HfZrW2V4Ge4 in I4mm / PET-OMat-S (machine-learned potential) / unit cell volume: 376.8 Å³ / number of atoms in the cell: 24
LuCuSSe in C2/m / PET-OMat-S+D3(BJ) (machine-learned potential) / unit cell volume (16 atoms): 322.7 Å³ / volume per atom: 20.17 Å³
Sr2PdTeO6 in I4/m / DFT-PBEsol / unit cell volume (20 atoms): 265.0 Å³
Au4Ca4BiSb3 in P-43m / DFT-PBEsol / unit cell volume: 305.9 Å³ / number of atoms in the cell: 12
gamma-Fe2SiO4 / DFT-HSE06 / unit cell volume (Z = 8): 557.8 Å³
CdRuO4 in P2/c / DFT-r2SCAN / unit cell volume: 147.6 Å³ / number of atoms in the cell: 12
BaCo2P2 in I4/mmm / DFT-r2SCAN / unit cell volume: 178.6 Å³ / number of atoms in the cell: 10
Fe2P-type Pt2Ge / DFT-HSE06 / unit cell volume (9 atoms): 137.6 Å³ / volume per atom: 15.29 Å³